Q: What does r2SCAN meta-GGA give for Ba3CaO4 (Amm2)?
A: The electron occupation of the 5p subshell per barium atom is 6.0, the occupied Ba 5p band centre relative to the VBM is -10.96 eV, the electron occupation of the 2p subshell per oxygen atom is 5.4 and the occupied O 2p band centre relative to the VBM is -1.19 eV.

Task: estimate the r²SCAN+rVV10 result for rhombohedral ClIOU (No. 160).
Answer: electron occupation of the 5p subshell per iodine atom 5.1, occupied I 5p band centre relative to the VBM -2.31 eV, electron occupation of the 3p subshell per chlorine atom 5.3 and occupied Cl 3p band centre relative to the VBM -3.96 eV